Calculated properties

Compound & Space group & Method & Result \\
\hline
cubic CoMnRhSi & F-43m & DFT-PBEsol & cell volume (16 atoms) 191.1 Å³ \\
monoclinic C6H4Cu2N4S2 & P2_1/c & r2SCAN+rVV10 & cell volume 459.4 Å³; number of atoms in the cell 36 \\
rhombohedral Cl6InK2Ti & R-3 & MACE-MPA-0 (machine-learned potential) & cell volume (hexagonal axes, 30 atoms) 920.5 Å³; volume per atom 30.68 Å³ \\
stannite CZGS & - & DFT-HSE06 & cell volume (Z = 2) 302.3 Å³ \\
orthorhombic FePPd & Pnma & DFT-r2SCAN & cell volume 151.1 Å³; number of formula units Z 4 \\
orthorhombic Hg2Pd6Ta3 & Immm & r2SCAN+rVV10 & cell volume (Z = 6) 1109 Å³ \\
tetragonal BiMgSe3Y3 & P4/mmm & r2SCAN+rVV10 & cell volume (Z = 1) 202.4 Å³ \\
GeSi4 & I41/amd & PET-MAD-S 1.6 (machine-learned potential) & cell volume 412.8 Å³; number of formula units Z 4 \\